| Formula | Symmetry | System | Functional | Conduction band minimum below the vacuum level [eV] |
|---|---|---|---|---|
| HfSiC2(11-20) slab | R3m | 5.0-Å-thick slab | DFT (r2SCAN) | 3.5 |